## α-Cl₄Th
r2SCAN+rVV10 results
Th-site V_zz: -4.67 ×10²¹ V/m²
EFG asymmetry (Th): 0.00
abs(C_Q) for Th: 351 MHz
highest zero-field quadrupole resonance frequency of the Th nuclei: 105 MHz
Cl-site V_zz: 5.60 ×10²¹ V/m²
EFG asymmetry (Cl): 0.97

## P₃Tc₂ in #12, p-type carriers
r2SCAN with spin–orbit coupling results
remark: The undoped crystal's own electrons and holes change the coefficient by 10 μV/K or more up to 10²¹ per cm³ at 300 K, up to 10²¹ at 600 K and up to 10²¹ at 900 K, and the second set's often at heavier doping and lower temperature too. Those values hang on the overlap, and on giving electrons and holes the same relaxation time. r2SCAN can close a real gap. HSE06 gives these bands no gap
maximum S²σ/τ at 300 K: 0.92 ×10¹⁰ W/(m K² s)
maximum S²σ/τ at 600 K: 0.94 ×10¹⁰ W/(m K² s)
maximum S²σ/τ at 900 K: 0.69 ×10¹⁰ W/(m K² s)

## Mg2TiIn4 in I4/mmm
isotropic Eliashberg theory in r2SCAN results
T_c (isotropic Migdal–Eliashberg): 0.0 K

## Al₂Te₆Zn₃ in #146
HSEsol results
formation energy: -0.56 eV per atom